| crystal | space group | theory | unit cell volume [Å³] | number of atoms in the cell |
|---|---|---|---|---|
| RuNiSi4 | C2/m | MACE-MPA-0 (machine-learned potential) | 338.4 | 24 |